DFT results

AlB2N3 in I-4m2, -0.5% biaxial strain in the (100) plane / HSE06@PBE / calculated band gap: 4.53 eV
CaMg2N2 in P-3m1, -2.4% biaxial strain in the (0001) plane, other dimensions held / DFT-LDA / strain energy: 15.59 meV per atom / mean biaxial stress (tension positive): -8.575 GPa
TlRuO3 in R-3, double counting: following, kelvin: 600 / PBEsol+DMFT at 600 K, paramagnetic / paramagnetic DMFT band gap: 0.0 eV / m*/m_band (DMFT): 2.1 / Sommerfeld coefficient γ per formula unit from DMFT: 6.8 mJ/(mol K²) / maximum single-axis long-lived local moment of the paramagnetic phase from DMFT: 1.0 μ_B / largest DMFT instantaneous on-site magnetic moment (z component): 1.89 μ_B
Li2Rh2PdZn in P4/mmm / r²SCAN / calculated band gap: 0.00 eV